| formula | symmetry | method | aggregate compressional wave velocity V_P [km s⁻¹] | polycrystalline transverse sound velocity [km s⁻¹] | Debye temperature from elastic constants [K] |
|---|---|---|---|---|---|
| W2SiGe3 | C2 | DFT (PBEsol) | 5.267 | 2.833 | 385.7 |
| Hf2ZrSe5S | Cm | DFT (PBEsol) | 3.673 | 2.206 | 251.7 |
| CoFe8Pt3 | P2/m | DFT (PBEsol) | 4.852 | 2.436 | 352.3 |
| K3RbGe2As4 | Cm | DFT (PBEsol) | 3.115 | 1.643 | 174.2 |